Calculated properties

Crystal  Space group  Method  Remark  Result
Ge38Te62 glass (at.%)  -  a learned potential  -  density 5.394 g/cm³; number density 30.440 atoms/nm³; mean coordination 2.893
SrMnBiF  P4/nmm  DFT (r2SCAN)  -  density 6.67 g/cm³; energy above competing phases -31 meV/atom; cohesive energy 3.97 eV/atom
Sn2Te3  R-3m  rev-vdW-DF2  -  density 6.50 g/cm³; energy above competing phases 33 meV/atom; states at Fermi level 0.50 per eV per atom
NbBiSb2Te6  P-1  r2SCAN+rVV10  -  density 6.80 g/cm³; energy above competing phases 43 meV/atom; cohesive energy 3.24 eV/atom; states at Fermi level 0.04 per eV per atom
ZnGaAsS  R3m  DFT (r2SCAN)  -  density 4.72 g/cm³; energy above competing phases 40 meV/atom; cohesive energy 3.21 eV/atom
InAu5  P4/mmm  DFT (r2SCAN)  -  density 16.51 g/cm³; lattice constant a 3.595 Å; lattice constant c 8.559 Å
Mg3SiB4  P-6m2  DFT (r2SCAN)  -  density 2.59 g/cm³; energy above competing phases 93 meV/atom; cohesive energy 4.41 eV/atom; states at Fermi level 0.24 per eV per atom
Ta2O7N  P4mm  r2SCAN+rVV10  -  density 6.53 g/cm³; energy above competing phases 278 meV/atom; cohesive energy 6.13 eV/atom; states at Fermi level 0.29 per eV per atom
Al4Cu3Ni  R-3m  DFT (r2SCAN)  -  density 5.91 g/cm³; energy above competing phases 40 meV/atom; cohesive energy 4.17 eV/atom; states at Fermi level 0.17 per eV per atom
Ir4Sc11  Fm-3m  DFT (r2SCAN)  -  density 7.05 g/cm³; energy above competing phases -47 meV/atom; cohesive energy 5.60 eV/atom; states at Fermi level 0.85 per eV per atom
CdCuO2  C2/m  r2SCAN+U  -  density 7.26 g/cm³; energy above competing phases 51 meV/atom
Al0.5Si0.5O1.57N0.12 glass  -  r2SCAN+rVV10  a learned potential made the glass  density 2.74 g/cm³
Li3AuAl4Te8  P-4  DFT (r2SCAN)  -  density 4.66 g/cm³; cohesive energy 3.27 eV/atom
VPt4  C2/m  DFT-PBEsol  -  density 19.00 g/cm³; mean distance to the nearest neighbour 2.702 Å; lattice constant a 8.691 Å; lattice constant b 3.845 Å; lattice constant c 6.147 Å; β of the conventional cell 135.0 °
amorphous Ge45Ga17Se26Te12  -  r2SCAN+rVV10  a learned potential made the glass  density 5.12 g/cm³
Sr6AgGa  I4/mmm  DFT (r2SCAN)  -  density 3.47 g/cm³
Os4ThNa2Si2P2  Immm  DFT (r2SCAN)  -  density 10.72 g/cm³; energy above competing phases 417 meV/atom; cohesive energy 5.36 eV/atom; states at Fermi level 0.50 per eV per atom
Li7MgMn6Se7Br7  P3  r2SCAN+U+rVV10  -  density 3.54 g/cm³; energy above competing phases 65 meV/atom
TiNi9Ge2  Cmmm  DFT (r2SCAN)  -  density 8.96 g/cm³; energy above competing phases 10 meV/atom; cohesive energy 4.83 eV/atom; states at Fermi level 0.48 per eV per atom
InZnSbTe  R-3m  r2SCAN+rVV10  -  density 5.60 g/cm³; energy above competing phases 158 meV/atom; cohesive energy 2.62 eV/atom; states at Fermi level 0.21 per eV per atom
amorphous Ge34Si19Se37.6Te9.4  -  a learned potential  -  density 4.163 g/cm³; number density 34.957 atoms/nm³; mean coordination 3.064
IrVGe  F-43m  DFT (r2SCAN)  -  density 10.76 g/cm³; energy above competing phases -114 meV/atom; cohesive energy 5.77 eV/atom
InScTe2  R-3m  hybrid DFT (HSE06)  -  density 5.56 g/cm³; energy above competing phases 25 meV/atom
AuPd5  P4/mmm  DFT (r2SCAN)  -  density 13.15 g/cm³; mean distance to the nearest neighbour 2.760 Å; lattice constant a 2.796 Å; lattice constant c 11.77 Å; mean distance from the Pd site to its 12 nearest neighbours 2.781 Å